DFT results

- rock-salt MgS: r2SCANh conventional cell volume 140.4 Å³, number of atoms in the cell 8
- GeIr2Si (P21/c, monoclinic): DFT-PBEsol unit cell volume (16 atoms) 236.0 Å³
- tin oxide Sn6O (P-31m, trigonal): GFN1-xTB (tight binding) (remark: doubtful: it relaxed to a cell whose proportions differ from the given one's by over 8%) volume of the unit cell (7 atoms) 126.5 Å³, volume per atom 18.08 Å³
- yttrium ruthenium boride Y2Ru5B4 (Fmmm, orthorhombic): DFT-r2SCAN unit cell volume (44 atoms) 600.6 Å³
- lithium gold carbide Li3AuC4 (C2/m, monoclinic): DFT-r2SCAN unit-cell volume 224.5 Å³, number of atoms in the cell 16
- nickel vanadium oxide NiVO3 (R-3, rhombohedral): DFT-PBEsol (remark: doubtful) cell volume V (hexagonal axes) 279.8 Å³, number of formula units Z 6
- Ti-Nb-Mo compound Ti2Nb2Mo5 (Immm, orthorhombic): PET-MAD-S 1.6 (machine-learned potential) conventional cell volume (Z = 2) 294.9 Å³
- Ti-Mn-Co-Rh compound Ti8Mn2Co3Rh3 (I4/mmm, tetragonal): PET-OMat-S (machine-learned potential) cell volume (32 atoms) 445.4 Å³, volume per atom 13.92 Å³
- Zn-Sc-Hf compound ZnSc2Hf (P4/mmm, tetragonal): DFT-HSE06 unit-cell volume 85.27 Å³, number of formula units Z 1
- lithium ruthenium oxide Li4RuO4 (I4/m, tetragonal): DFT-r2SCAN unit cell volume 182.6 Å³, number of formula units Z 2, volume per atom 10.14 Å³
- cadmium hafnium tin oxide Cd2HfSnO6 (Cm, monoclinic): DFT-PBEsol unit-cell volume 270.6 Å³, number of atoms in the cell 20, volume per atom 13.53 Å³
- dolomite-type B2MgO6Sn: r2SCAN+rVV10 cell volume (hexagonal axes) 285.0 Å³, number of formula units Z 3
- hafnium platinum germanide HfPtGe (Pnma, orthorhombic): DFT-PBEsol unit cell volume 198.8 Å³, number of atoms in the cell 12, volume per atom 16.56 Å³
- cadmium mercury telluride Cd2Hg3Te5 (R3m, rhombohedral): DFT (LDA) conventional cell volume (hexagonal axes) 1021 Å³, number of formula units Z 3
- barium iridium fluoride BaIrF6 (R-3m, rhombohedral): SevenNet-l3i5 (machine-learned potential) unit cell volume (hexagonal axes) 372.4 Å³, number of atoms in the cell 24
- strontium lutetium bismuth oxide Sr2LuBiO6 (C2/m, monoclinic): SevenNet-0 (machine-learned potential) unit-cell volume 300.0 Å³, number of atoms in the cell 20